First-principles data

Within r²SCAN, Mg2Na2PSb in P4mm, No. 99 (1/1 superlattice) is found to have a hole mass (harmonic mean over directions) of 0.495 m_e. Ca3Ni2PdPt6 in R-3m, No. 166 was studied in r²SCAN, where its bulk modulus equals 146 GPa. Within Boltzmann equation in the hybrid HSE06, LaMgO6RuSr in Pc, No. 7 (remark: without scattering by spins) is found to have a ratio of the lattice thermal conductivity in HSE06 at 300 K in the best direction to that in the worst of 1.16, a lattice thermal conductivity in HSE06 at 300 K in the worst direction of 3.15 W/(m K) and a mean lattice thermal conductivity at 300 K by the Boltzmann equation in HSE06 of 3.47 W/(m K). Within r²SCAN, AlRhSc in Imma, No. 74 is found to have an interband ε2 (0.5 eV) of 84, an interband ε2 (0.75 eV) of 37, an interband ε2 (1 eV) of 34, an interband ε2 (1.25 eV) of 24, an interband ε2 (1.5 eV) of 16 and an interband ε2 (2 eV) of 16. Within LDA, Re at the Si position in hexagonal CrSi2 (1 out of 18) (remark: doubtful: it includes the strain energy of another functional's geometry) is found to have a substitution energy of 3.12 eV. Within r²SCAN, Cs in Im-3m, No. 229 is found to have a mean Bader charge (Cs) of 0.03 e. Within r2SCAN+U, MnTaMoO6 in P42nm is found to have an electrons per atom (filled shells, Mn 3d) of 5.1, a band centre from the valence band top (filled shells, Mn 3d) of -2.71 eV, an electrons per atom (filled shells, Ta 5d) of 2.3, a band centre from the valence band top (filled shells, Ta 5d) of -5.37 eV, an electrons per atom (filled shells, Mo 4d) of 3.5 and a band centre from the valence band top (filled shells, Mo 4d) of -4.81 eV. Within r²SCAN, AuFeSb4 in P2/m, No. 10 is found to have a volume of 23.8 Å³ per atom. Within r²SCAN, Si3Zr2 in Pmmn, No. 59 (spin-orbit: if heavy) is found to have a resistivity at 300 K of a square wire 8 nm wide in r2SCAN, with any correction for spin-orbit coupling of 34.5 μΩ cm. Within r2SCAN+rVV10, Pt2SnTe3 in P-3m1, No. 164 is found to have a mean Bader charge (Pt) of -0.62 e, a mean Bader charge (Sn) of 0.72 e and a mean Bader charge (Te) of 0.18 e. Ba-I (-1.5% (001) biaxial strain) was studied in HSE06, where its density of states within about 0.2 eV of the Fermi level equals 1.100 states/eV per atom, its mean Fermi velocity equals 4.127 10⁵ m/s, its energy relative to the unstrained cell equals 0.764 meV/atom and its mean in-plane stress, positive in tension equals -0.135 GPa. Within r²SCAN, CuLa5Ni2 in I4/mcm, No. 140 is found to have a plasma frequency of 2.34 eV, a rms Fermi velocity of 2.56 ×10⁵ m/s, a resistivity times mean free path of 25.5 ×10⁻¹⁶ Ω m², a lowest plasma frequency of 2.31 eV, a highest plasma frequency of 2.40 eV and a resistivity times mean free path along best axis of 25.5 ×10⁻¹⁶ Ω m². C3Ca3IrN3 in P63/m, No. 176 was studied in r²SCAN, where its electrons per atom (filled shells, Ir 5d) equals 7.8, its band centre from the valence band top (filled shells, Ir 5d) equals -3.57 eV, its electrons per atom (filled shells, C 2p) equals 2.9, its band centre from the valence band top (filled shells, C 2p) equals -6.03 eV, its electrons per atom (filled shells, N 2p) equals 4.0 and its band centre from the valence band top (filled shells, N 2p) equals -5.19 eV. MgPb4S4Se in C2/m, No. 12 was studied in GGA-PBEsol, where its bulk modulus equals 54 GPa. C18H12F4 in P-1 (+2% uniaxial strain along [010], other dimensions held) was studied in r2SCAN+D3(BJ), where its energy relative to the unstrained cell equals 0.332 meV/atom and its uniaxial stress, positive in tension equals 0.400 GPa. Within r2SCAN+rVV10, Zn2SiTe4 in I-42m (at 300 K) is found to have a frequency below which heat is carried (50%) of 32 cm-1 and a frequency below which heat is carried (90%) of 66 cm-1.